Simulation summary

Formula	Space group	Theory	Volume [A^3/atom]
Li2TlBi	P63/mmc	r2SCAN+rVV10	22.6
TlAlCl4	Pnma	r2SCAN+rVV10	28.1